Computed values

1. CaSb2 in P21/m, no. 11: r2SCAN+rVV10 elastic constant C46 -0.5 GPa
2. Ti(0001) on ThO2(110) (fluorite structure): r2SCAN+rVV10 (remark: this method failed a lab check: a work of adhesion's change between two substrates) reversible work per unit area to separate the interface into two free surfaces 1.87 J/m², min(W_sep, 2γ_metal) 1.87 J/m², angle of contact 103 degrees
3. CaGe2 on F-terminated diamond(111): r2SCAN with HSE06 band edges (remark: this method failed its lab check) ΦBn 1.53 eV, ΦBp 3.77 eV
4. CaCu3Sn4O12 in Im-3: r2SCAN and HSE06 static εr 18.3
5. BaCuLaO3 in Cmcm, no. 63: hybrid DFT (HSE06) calculated E_gap 3.78 eV
6. PdAl2 in I4/mmm: DFT-PBEsol minimum optical phonon frequency ω_min at the Γ point (imaginary modes negative) 175.2 cm⁻¹
7. Au3BiSi in Imma, no. 74: DFT (r2SCAN) avg. Bader charge (Au) -0.57 e, avg. Bader charge (Si) 1.09 e, avg. Bader charge (Bi) 0.63 e
8. AgAsLi2S4 in I-42m, no. 121: DFT (r2SCAN) r2SCAN gap without SOC 1.73 eV
9. AlCr5Mn6 in Cmmm, no. 65: DFT (r2SCAN) density of states at the Fermi level 0.60 per eV per atom
10. BaRbSb in P63/mmc, no. 194: r2SCAN+rVV10 closest Ba–Sb contact distance 3.50 angstrom, shortest Rb–Rb bond length 3.72 angstrom
11. Ba3Cu2Er2O10Pt in C2/m, no. 12: r2SCAN and HSE06 high-frequency dielectric constant 4.35, lattice contribution to the static dielectric constant 10.2, refractive index (RI) 2.09, linear birefringence 0.159, reflectance in the transparent region below the gap 0.124, electronic part of the polarisability (αel) 32.1 Å³ per formula unit
12. IrTa in Pmma, no. 51: HSE12s calculated E_gap 0.00 eV
13. CdHg2MgS4 in Cm: hybrid DFT (HSE06) calculated E_gap 1.60 eV
14. Al3PSb2 in I-4m2, no. 119: r2SCANh calculated E_gap 1.63 eV
15. ordered BaSe0.5S0.5 in R-3m, no. 166: r2SCAN+rVV10 Vzz(S) -0.29 ×10²¹ V/m², quadrupole asymmetry parameter for sulfur 0.00, magnitude of the S quadrupole coupling constant 0.484 MHz, highest pure quadrupole resonance frequency of sulfur 0.242 MHz
16. CsTlHg2Se4 in I222: r2SCAN+rVV10 shifted to the HSE06 gap long-wavelength index of refraction 2.53, high-frequency dielectric constant 6.41, n(589 nm) 2.89, static electronic birefringence 0.447, Δn at 589 nm 0.589, threshold energy for direct absorption of 1 per micrometer 2.26 eV
17. AcBiO6Ra2 in R-3, no. 148: DFT (r2SCAN) volume per atom 18.3 Å3/atom
18. Al5Pt3Sc2 in Cmc21, no. 36: DFT (r2SCAN) Sc 3d partial density of states at the Fermi level per eV per Sc atom 0.79, Pt 5d partial density of states at the Fermi level per eV per Pt atom 0.17, Al 3p partial density of states at the Fermi level per eV per Al atom 0.31
19. C2NbV2 in R-3m, no. 166, neutral missing carbon atom (Va_C), 35-atom supercell, referenced to the pure elements: MACE-MPA-0 (machine-learned potential) formation energy 1.66 eV
20. BF2KO in P21/c, no. 14: DFT (r2SCAN) E_above_hull 0.0 meV/atom, cohesive energy 5.32 eV atom⁻¹, density 2.61 g/cm³; vs measured: BF2KO (phase not stated): density = 2.861 g/cm³ (X-ray)
21. 3R-AgGaO2: DFT (r2SCAN) Frohlich mass (hole) 1.4 mₑ, Frohlich mass (electron) 0.37 mₑ
22. Ti3ZnIn2 in P4/mmm: DFT-PBEsol (remark: without LO-TO splitting) maximum zone-center phonon frequency (no LO-TO splitting) 241 cm⁻¹
23. Ba3I2Si in Fddd, no. 70: r2SCAN+rVV10 average Bader volume of Ba 31.9 Å³, average Bader volume of Si 53.3 Å³, average Bader volume of I 55.6 Å³
24. CuTi5 in Cmmm, no. 65, constrained to the V5Cu lattice: optB88-vdW N(E) within ~0.2 eV of EF 1.498 states/eV per atom